First-principles data

| Crystal | Space group | Method | Result |
|---|---|---|---|
| CuGe₂Hf | P4/nmm | PBEsol + SOC | plasma frequency along the a axis 5.1 eV; c-axis plasma frequency 3.8 eV |
| Ga₂Pt₂ScY | P-3m1 | r²SCAN | plasma frequency along the a axis 4.8 eV; c-axis plasma frequency 5.5 eV |
| Ge₃Ti₅ | P6₃/mcm | r²SCAN | plasma frequency 2.4 eV; RMS Fermi speed 0.27 ×10⁶ m/s; electronic density of states N(E_F) for both spin directions 0.49 per eV per atom; Eliashberg coupling constant λ 0.26; electron-phonon coupling parameter for transport 0.28; phonon energy at which the cumulative transport electron-phonon coupling reaches half its total 22 meV |
| AlC₂V₃ | P6₃/mmc | r²SCAN | plasma frequency 3.4 eV; RMS Fermi speed 0.33 ×10⁶ m/s; electronic density of states N(E_F) for both spin directions 0.46 per eV per atom; Eliashberg coupling constant λ 0.27; electron-phonon coupling parameter for transport 0.33; phonon energy at which the cumulative transport electron-phonon coupling reaches half its total 39 meV |
| monoclinic C₅Nb₆ | - | r²SCAN | plasma frequency 3.7 eV; RMS Fermi speed 0.42 ×10⁶ m/s; ω_log 33 meV; coupling-weighted RMS phonon energy 46 meV; Eliashberg function moment 2∫ω α²F(ω) dω 1100 meV²; λ-weighted median phonon energy 28 meV |
| GeSi₃Ti₂ | C222₁ | r²SCAN | plasma frequency along the a axis 5.3 eV; plasma frequency along the b axis 5.2 eV; c-axis plasma frequency 4.9 eV |
| alpha-neptunium | - | r²SCAN | plasma frequency 2.5 eV; RMS Fermi speed 0.14 ×10⁶ m/s; ω_log 13 meV; coupling-weighted RMS phonon energy 15 meV; Eliashberg function moment 2∫ω α²F(ω) dω 110 meV²; λ-weighted median phonon energy 13 meV |
| ScZn12 | I4/mmm | r²SCAN | plasma frequency 5.8 eV; RMS Fermi speed 1.02 ×10⁶ m/s; ω_log 13 meV; coupling-weighted RMS phonon energy 16 meV; Eliashberg function moment 2∫ω α²F(ω) dω 70 meV²; λ-weighted median phonon energy 13 meV |